Computed values

When cubic CaSc6Se8 (space group Fm-3m) is calculated with r²SCAN, the formation energy from the elements is -1.9 eV/atom.
We ran DFT-LDA on Ca2GeS4 (space group Fddd) (remark: doubtful: it includes the strain energy of another functional's geometry) and found that its formation energy from the elements is -1.5 eV/atom.
We ran the RPA on parting layers (on PBEsol's orbitals, with r²SCAN+U+rVV10's spacing and relaxation) on trigonal CrFO (space group P-3) and found that its exfoliation energy in the random phase approximation is 10.0 meV Å⁻².
We ran r²SCAN on orthorhombic Ba4OZn (space group Cmcm) and found that its net magnetization is 0.0 μB/atom.
We ran r²SCAN+rVV10 with HSE06 band edges on MoSTe on MoSeS and found that its conduction-band edge of MoSTe above that of MoSeS is 0.989 eV.
When the orthorhombic AsCuMg (111) surface (space group Pnma) is calculated with r²SCAN, the surface energy γ is 0.8 J/m^2.
We ran r²SCAN+U on orthorhombic HMn2O4 (space group Pmc2_1) and found that its ⟨V_Bader⟩(Mn) is 7.5 Å3, its ⟨V_Bader⟩(O) is 12.2 Å3 and its ⟨V_Bader⟩(H) is 1.4 Å3.
When ZrNi4P2 (space group P42/mnm) is calculated with r²SCAN, the rigidity modulus is 90.1 GPa, the modulus of elasticity is 237 GPa, the negative ratio of transverse to axial strain is 0.31, the mass per unit volume is 7.64 g cm⁻³, the bulk modulus B is 212 GPa and the universal anisotropy index A^U is 0.12.
When tetragonal AmFI (space group P4/nmm) is calculated with r²SCAN+rVV10, the elastic stiffness constant C11 is 71.7 GPa, the elastic stiffness constant C12 is 22.9 GPa, the elastic stiffness constant C13 is 23.2 GPa, the elastic stiffness constant C33 is 18.9 GPa, the elastic stiffness constant C44 is 23.3 GPa and the elastic stiffness constant C66 is 27.2 GPa.
When tetragonal AuInPt2 (space group P4/mmm) is calculated with r²SCAN, the softest optical mode frequency at q = 0 (negative if unstable) is 84.73 1/cm.
When monoclinic GaO5PbPu (space group C2/c) is calculated with r²SCAN, the closest Ga–O contact distance is 1.85 Å, the closest Pu–O contact distance is 2.10 Å and the closest Pb–O contact distance is 2.43 Å.
When hexagonal FI2La (space group P6_3/mmc) is calculated with rev-vdW-DF2, the computed VBM–CBM gap is 2.5 eV.